Computed values

With r2SCAN, we obtain for BaGa₆Zn (P4/mmm) a colour CIELAB (L*) of 82, a colour CIELAB (a*) of 0.00, a colour CIELAB (b*) of -1 and a colour CIELAB (C*) of 1. Calculations on AgPdY₂ (P4/mmm) with rev-vdW-DF2 yield a lowest optical phonon at the zone centre (negative if imaginary) of 83.49 cm⁻¹. With r2SCAN+rVV10, we obtain for CuGdSnTe₃ (Cmcm) a net magnetic moment of 0.00 μB/atom. With r2SCAN, we obtain for BaGaN₇O₂Si₅ (P1) a density of 4.00 g/cm³, an energy above competing phases of 16 meV/atom and a cohesive energy of 5.84 eV/atom. With r2SCAN, we obtain for Hf₂LaSn (Cmcm) a plasma frequency of 1.67 eV, a rms Fermi velocity of 2.33 ×10⁵ m/s, a resistivity times mean free path of 46.3 ×10⁻¹⁶ Ω m², a lowest plasma frequency of 1.02 eV, a highest plasma frequency of 1.92 eV and a resistivity times mean free path along best axis of 34.6 ×10⁻¹⁶ Ω m². With r2SCAN+D3(BJ)-ATM+SOC, we obtain for Ta2Sn2S7Se (P3m1) (at 0.5 GPa) a volume of 21.4 Å³/atom. Calculations on MoNi6Zn (P4/mmm) with r2SCAN yield an absorption of a small sphere in water (400 to 700 nm) of 9.6 μm²/μm³ and an absorption of a small sphere in water (700 to 1350 nm) of 2.2 μm²/μm³. With r2SCAN+rVV10, we obtain for A15 Nb3Si (Pm-3n) a density of states within about 0.4 eV of the Fermi level of 1.023 states/eV per atom.